Calculations on the interface of K₀.₅Ag₀.₅NbO₃ with BiSc₀.₇₅Lu₀.₂₅O₃, coherently strained to (001)-oriented KNbO₃ with a dielectric-dependent hybrid + SOC yield a hole barrier from K₀.₅Ag₀.₅NbO₃ into BiSc₀.₇₅Lu₀.₂₅O₃ of -0.287 eV, a theoretical band gap of K₀.₅Ag₀.₅NbO₃ of 2.712 eV and a theoretical band gap of BiSc₀.₇₅Lu₀.₂₅O₃ of 3.555 eV.
Calculations on Na₄FePtO₆ [C2, No. 5] (at 600 K) with r²SCAN+U yield a median free path of the heat carriers of 11 nm, a median speed of heat-carrying phonons of 3.1 km/s and a τ_median of heat-conducting phonons of 3.3 ps.
Calculations on Ca₂AgAu [Pmc2₁, No. 26] with r2SCAN yield an interband imaginary permittivity ε″ at 3 eV of 4.3 and an interband imaginary permittivity ε″ at 5 eV of 3.9.
With r²SCAN+U, we obtain for MgFeGe2O6 [C2/c] (at 600 K) a κL of 5.1 W/(m·K), a lattice thermal conductivity κ_pure of isotopically pure material of 5.1 W/(m·K), a phonon thermal conductivity for a grain size of 100 nm of 3.8 W/(m·K), a thermal diffusivity α (lattice only) of 1.5 mm²/s, a volumetric heat capacity at constant volume of 3.39 MJ/(m³ K) and a heat-capacity-weighted relative anharmonic linewidth (% of phonon frequency) of 3.2.
With GFN1-xTB (tight binding), we obtain for ZrPt₈ [I4/mmm, No. 139] a V/N of 18.0 Å3/atom.
With r²SCAN+rVV10, we obtain for K₃PaU₃S₈ [R3̄m, No. 166] a cohesive energy per atom of 5.28 eV per atom, a density of 5.14 g/cm3 and a spin-orbit-corrected formation energy per atom of -1.764 eV per atom.
Calculations on Y₃In₃HfSe₈ [R3̄m, No. 166] with r²SCAN+rVV10 yield an rms thermal displacement of Y atoms parallel to c at 298 K of 0.116 angstrom, a root-mean-square displacement of yttrium perpendicular to the c axis at 298 K of 0.088 angstrom, an rms thermal displacement of In atoms parallel to c at 298 K of 0.177 angstrom, a root-mean-square displacement of indium perpendicular to the c axis at 298 K of 0.162 angstrom, an rms thermal displacement of Hf atoms parallel to c at 298 K of 0.103 angstrom and a root-mean-square displacement of hafnium perpendicular to the c axis at 298 K of 0.090 angstrom.
With r²SCAN + SOC, we obtain for holes in TlBiTe2 [R-3m] (remark: The undoped crystal's own electrons and holes change the coefficient by 10 μV/K or more up to 10¹⁹ per cm³ at 300 K, up to 10¹⁹ at 600 K and up to 10²⁰ at 900 K, and the second set's often at heavier doping and lower temperature too. Those values, of which some even have their sign reversed, hang on the gap, and on giving electrons and holes the same relaxation time. r2SCAN usually makes a gap too narrow. HSE06 gives these bands a gap of 0.05 eV) a maximum power factor per unit relaxation time (PF/τ) for Seebeck magnitudes ≥ 100 μV/K at room temperature of 8.7 ×10¹⁰ W/(m K² s) and a maximum power factor per unit relaxation time (PF/τ) for Seebeck magnitudes ≥ 100 μV/K at 600 K of 40 ×10¹⁰ W/(m K² s).
Calculations on MgFeGaO₄ [P4₁22, No. 91] with r²SCAN+U yield a max. atomic moment of 4.00 μB, a Js of 0.00 T and a magnetic energy difference ΔE = E_other − EFM (lowest-energy other order) of -8 meV per magnetic atom.
With HSE06, we obtain for Be₃Mg₅S₆Se₂ [P3m1, No. 156] a lowest zone-centre optic mode frequency (negative when imaginary) of 28.64 cm^-1.
With r²SCAN+rVV10, we obtain for Rb₃Tl₃As₂ [Cmcm, No. 63] a spectral reflectance R(λ) at 450 nm of 40 %, a spectral reflectance R(λ) at 550 nm of 34 %, a spectral reflectance R(λ) at 633 nm of 35 % and a spectral reflectance R(λ) at 650 nm of 35 %.
With r2SCAN, we obtain for the (0 0 1) face of ThCoGe [P4/nmm, No. 129] (no spin) an E_surf of 0.64 J m⁻².
With r²SCAN with HSE06 band edges, we obtain for Y-site Mn in Sr₆Y₂Al₄O₁₅ [C2, No. 5] an E_ZPL (hole capture, initial charge -1) of 2.86 eV, a relaxation energy E_rel (hole capture, initial charge -1) of 1.40 eV, an avg. phonon energy (h⁺ capture at q = -1) of 56 meV, a S (Huang–Rhys, lower bound) for h⁺ capture at q = -1 of 25.1, a classical activation energy for non-radiative capture of a hole by the defect with charge -1 of 0.38 eV and an emission maximum assuming radiative hole capture by a center of charge -1 of 1.46 eV.
Calculations on TaCoRh2 [P4/mmm] with MACE-MPA-0 (machine-learned potential) yield a lowest zone-centre optic mode frequency (negative when imaginary) of 109.8 cm^-1.
With r²SCAN+rVV10, we obtain for ZnInGaTe₂Se₂ [C2, No. 5] an occupation n_3d per Zn atom of 10, an occupied Zn 3d band centre relative to the VBM of -6.80 eV, an occupation n_5s per In atom of 1.1, an occupied In 5s band centre relative to the VBM of -6.02 eV, an occupation n_5p per In atom of 1.7 and an occupation n_4s per Ga atom of 1.1.
With r2SCAN, we obtain for Ta₄Nb₃Sn [P4/mmm, No. 123] an electric field gradient (EFG) Vzz at tantalum nuclei of 9.67 ×10²¹ V/m², a ηQ(Ta) of 0.42, an absolute value of the nuclear quadrupole coupling constant of tantalum of 741 MHz, a highest Ta NQR frequency of 156 MHz, an electric field gradient (EFG) Vzz at tin nuclei of 1.89 ×10²¹ V/m² and a ηQ(Sn) of 0.00.